{"compound": "strontium calcium fluoride (SrCa3F8)", "space_group": "Pm-3m", "method": "DFT (r2SCAN)", "energy above hull (E_hull) [meV atom⁻¹]": 13, "cohesive energy E_c [eV/atom]": 5.49, "ρ_calc [g/cm^3]": 3.53}
{"compound": "C18H10Br2N2O2S", "space_group": "C2/c", "method": "r2SCAN+rVV10", "energy above hull (E_hull) [meV atom⁻¹]": 338, "cohesive energy E_c [eV/atom]": 5.26, "ρ_calc [g/cm^3]": 2.03}
{"compound": "strontium rhodium niobium oxide (Sr2RhNbO6)", "space_group": "R-3", "method": "DFT (r2SCAN)", "energy above hull (E_hull) [meV atom⁻¹]": 0.0, "cohesive energy E_c [eV/atom]": 5.93, "ρ_calc [g/cm^3]": 6.20}
{"compound": "B4Fr2O9Si", "space_group": "C2", "method": "DFT (r2SCAN)", "energy above hull (E_hull) [meV atom⁻¹]": 0.0, "ρ_calc [g/cm^3]": 4.68, "formation energy with SOC [eV/atom]": -2.647}
{"compound": "barium manganese oxide (Ba2MnO4)", "space_group": "Pnma", "method": "r2SCAN+U", "energy above hull (E_hull) [meV atom⁻¹]": 89, "ρ_calc [g/cm^3]": 5.62}
{"compound": "lead titanium oxide (Pb15TiO17)", "space_group": "Pmm2", "method": "r2SCAN+rVV10", "energy above hull (E_hull) [meV atom⁻¹]": 5, "cohesive energy E_c [eV/atom]": 4.49, "ρ_calc [g/cm^3]": 9.25, "formation energy with SOC [eV/atom]": -1.360}
{"compound": "manganese thorium bromide (MnThBr6)", "space_group": "P-31m", "method": "r2SCAN+U+rVV10", "energy above hull (E_hull) [meV atom⁻¹]": 91, "ρ_calc [g/cm^3]": 4.68, "formation energy with SOC [eV/atom]": -1.614}
{"compound": "C8H14B2F8N2", "space_group": "P21/c", "method": "r2SCAN+rVV10", "energy above hull (E_hull) [meV atom⁻¹]": 162, "cohesive energy E_c [eV/atom]": 4.66, "ρ_calc [g/cm^3]": 1.64}